Calculated properties

GaTaO4 (gallium tantalum oxide) (space group #12), absolute temperature 600 K; DFT (r2SCAN); frequency below which heat is carried in 100 nm grains (50%) 81 cm-1; frequency below which heat is carried in 100 nm grains (90%) 373 cm-1
matlockite-type SrBrF (space group #129), absolute temperature 600 K; DFT (r2SCAN); frequency below which heat is carried in 100 nm grains (50%) 72 cm-1; frequency below which heat is carried in 100 nm grains (90%) 168 cm-1
AlMoO(PO4)2 (space group #130), absolute temperature 300 K; r²SCAN+U; frequency below which heat is carried in 100 nm grains (50%) 90 cm-1; frequency below which heat is carried in 100 nm grains (90%) 481 cm-1
V2Si2O7 (space group P-1), at 600 K; r²SCAN+U; frequency below which heat is carried in 100 nm grains (50%) 124 cm-1; frequency below which heat is carried in 100 nm grains (90%) 519 cm-1
Sr4CaF10 (space group I4/m), at 300 K; DFT (r2SCAN); frequency below which heat is carried in 100 nm grains (50%) 80 cm-1; frequency below which heat is carried in 100 nm grains (90%) 231 cm-1
Cd3BeTe4 (cadmium beryllium telluride) (space group #215), absolute temperature 300 K; r²SCAN+rVV10; frequency below which heat is carried in 100 nm grains (50%) 38 cm-1; frequency below which heat is carried in 100 nm grains (90%) 87 cm-1
BaTeO4 (space group P21/c), at 600 K; DFT (r2SCAN); frequency below which heat is carried in 100 nm grains (50%) 54 cm-1; frequency below which heat is carried in 100 nm grains (90%) 366 cm-1
BaCa3Te4 (space group P63/mmc), at 600 K; r²SCAN+rVV10; frequency below which heat is carried in 100 nm grains (50%) 55 cm-1; frequency below which heat is carried in 100 nm grains (90%) 94 cm-1
Cd2SnSiAs4 (space group I-42m), at 600 K; r²SCAN+rVV10; frequency below which heat is carried in 100 nm grains (50%) 44 cm-1; frequency below which heat is carried in 100 nm grains (90%) 109 cm-1
CuCdGaS3 (space group Cm), at 300 K; DFT (r2SCAN); frequency below which heat is carried in 100 nm grains (50%) 48 cm-1; frequency below which heat is carried in 100 nm grains (90%) 111 cm-1
BiCuO3 (bismuth copper oxide) (space group #62), absolute temperature 300 K; DFT (r2SCAN); frequency below which heat is carried in 100 nm grains (50%) 57 cm-1; frequency below which heat is carried in 100 nm grains (90%) 283 cm-1
Na4CoTeO6 (space group #13), absolute temperature 300 K; r²SCAN+U; frequency below which heat is carried in 100 nm grains (50%) 71 cm-1; frequency below which heat is carried in 100 nm grains (90%) 225 cm-1
Lu2Hf2O7 (lutetium hafnium oxide) (space group #12), absolute temperature 300 K; DFT (r2SCAN); frequency below which heat is carried in 100 nm grains (50%) 56 cm-1; frequency below which heat is carried in 100 nm grains (90%) 359 cm-1
Sr3InRhO6 (space group R-3c), at 300 K; DFT (r2SCAN); frequency below which heat is carried in 100 nm grains (50%) 85 cm-1; frequency below which heat is carried in 100 nm grains (90%) 243 cm-1
Sr5Co2N4 (space group P4/ncc), at 300 K; DFT (r2SCAN); frequency below which heat is carried in 100 nm grains (50%) 49 cm-1; frequency below which heat is carried in 100 nm grains (90%) 129 cm-1
Mg3VO4 (magnesium vanadium oxide) (space group #65), absolute temperature 300 K; r²SCAN+U; frequency below which heat is carried in 100 nm grains (50%) 209 cm-1; frequency below which heat is carried in 100 nm grains (90%) 374 cm-1
FrY3F10 (francium yttrium fluoride) (space group #225), absolute temperature 300 K; DFT (r2SCAN); frequency below which heat is carried in 100 nm grains (50%) 54 cm-1; frequency below which heat is carried in 100 nm grains (90%) 201 cm-1
Zn3Al2Se6 (zinc aluminum selenide) (space group #146), absolute temperature 300 K; DFT (r2SCAN); frequency below which heat is carried in 100 nm grains (50%) 48 cm-1; frequency below which heat is carried in 100 nm grains (90%) 96 cm-1
Zn2MnAl3S8 (zinc manganese aluminum sulfide) (space group #166), absolute temperature 300 K; DFT (r2SCAN); frequency below which heat is carried in 100 nm grains (50%) 80 cm-1; frequency below which heat is carried in 100 nm grains (90%) 206 cm-1
Se2S (space group C2), at 300 K; r²SCAN+rVV10; frequency below which heat is carried in 100 nm grains (50%) 46 cm-1; frequency below which heat is carried in 100 nm grains (90%) 100 cm-1
BaAg6O4 (barium silver oxide) (space group #52), absolute temperature 300 K; DFT (r2SCAN); frequency below which heat is carried in 100 nm grains (50%) 26 cm-1; frequency below which heat is carried in 100 nm grains (90%) 141 cm-1
half-Heusler TiRhSb, absolute temperature 300 K; DFT (r2SCAN); frequency below which heat is carried in 100 nm grains (50%) 90 cm-1; frequency below which heat is carried in 100 nm grains (90%) 185 cm-1
Al(SO4)F (space group #15), absolute temperature 300 K; DFT (r2SCAN); frequency below which heat is carried in 100 nm grains (50%) 134 cm-1; frequency below which heat is carried in 100 nm grains (90%) 410 cm-1
Sr2Zn2O2TeS (space group #156), absolute temperature 300 K; DFT (r2SCAN); frequency below which heat is carried in 100 nm grains (50%) 64 cm-1; frequency below which heat is carried in 100 nm grains (90%) 156 cm-1
KNd2NbO6 (potassium neodymium niobium oxide) (space group #12), absolute temperature 600 K; DFT (r2SCAN); frequency below which heat is carried in 100 nm grains (50%) 60 cm-1; frequency below which heat is carried in 100 nm grains (90%) 320 cm-1
CuCo4InSe8 (copper cobalt indium selenide) (space group #216), absolute temperature 300 K; DFT (r2SCAN); frequency below which heat is carried in 100 nm grains (50%) 56 cm-1; frequency below which heat is carried in 100 nm grains (90%) 134 cm-1
BiAlO3 (bismuth aluminum oxide) (space group #148), absolute temperature 600 K; r²SCAN+rVV10; frequency below which heat is carried in 100 nm grains (50%) 64 cm-1; frequency below which heat is carried in 100 nm grains (90%) 337 cm-1
Zr3Pd3Sb4 (space group I-43d), at 600 K; DFT (r2SCAN); frequency below which heat is carried in 100 nm grains (50%) 46 cm-1; frequency below which heat is carried in 100 nm grains (90%) 133 cm-1
La2TeO6 (space group #19), absolute temperature 600 K; DFT (r2SCAN); frequency below which heat is carried in 100 nm grains (50%) 47 cm-1; frequency below which heat is carried in 100 nm grains (90%) 145 cm-1
MnInMoF6 (manganese indium molybdenum fluoride) (space group #163), absolute temperature 300 K; r²SCAN+U; frequency below which heat is carried in 100 nm grains (50%) 45 cm-1; frequency below which heat is carried in 100 nm grains (90%) 241 cm-1
CuCoAlSe4 (copper cobalt aluminum selenide) (space group #91), absolute temperature 300 K; DFT (r2SCAN); frequency below which heat is carried in 100 nm grains (50%) 55 cm-1; frequency below which heat is carried in 100 nm grains (90%) 119 cm-1
Ba5B4O10F2 (space group #15), absolute temperature 300 K; DFT (r2SCAN); frequency below which heat is carried in 100 nm grains (50%) 38 cm-1